DFT-r2SCAN gives Cu2ZnSiTeSe3 in Cm a formation energy relative to the convex hull of 30 meV/atom, a cohesive energy of the solid of 3.38 eV atom⁻¹, a calculated density of 5.42 g/cm3 and a spin-orbit-corrected formation energy per atom of -0.404 eV atom⁻¹. r2SCAN+rVV10 gives monoclinic SnTe3Th in No. 11 a formation energy relative to the convex hull of 21 meV/atom, a cohesive energy of the solid of 4.41 eV atom⁻¹, a calculated density of 7.20 g/cm3 and a spin-orbit-corrected formation energy per atom of -0.937 eV atom⁻¹. r2SCAN+rVV10 gives monoclinic Cl2F4HfTl2 in No. 12 a formation energy relative to the convex hull of 104 meV/atom, a cohesive energy of the solid of 4.68 eV atom⁻¹, a calculated density of 6.51 g/cm3 and a spin-orbit-corrected formation energy per atom of -2.679 eV atom⁻¹. r2SCAN+rVV10 gives Sr2Cu2NpSe5 in C2/m a formation energy relative to the convex hull of 0.0 meV/atom, a cohesive energy of the solid of 4.58 eV atom⁻¹, a calculated density of 6.45 g/cm3 and a spin-orbit-corrected formation energy per atom of -1.515 eV atom⁻¹.